| Compound | Space group | System | Method | Result |
|---|---|---|---|---|
| Y₄Ag₃Sn | I4/mmm, no. 139 | - | r²SCAN | λ_dip (reflectance) 440 nm; R at the reflectance dip 39 % |
| Cu₂SiS₃ | Cmc2₁, no. 36 | V_Cu defect | r2SCAN with HSE06 band edges | (1-/0) acceptor level above the valence band 0.12 eV; (1-/0) acceptor level below the conduction band 2.27 eV |
| CaOsF₆ | R3̄, no. 148 | - | r2SCAN shifted to the HSE06 gap | calculated excess of the optical onset over the energy gap 0.05 eV; photon energy at which the direct absorption coefficient reaches 10 μm⁻¹ 6.99 eV; α_dir(589 nm) 0.00 per μm; limiting efficiency of a 0.5-micrometre-thick solar cell based on the direct absorption spectrum 3.0 % |
| HfTiSe₃ | P2₁/m, no. 11 | - | GGA-PBEsol | average nearest-neighbor distance around Se (CN = 3) 2.600 angstrom |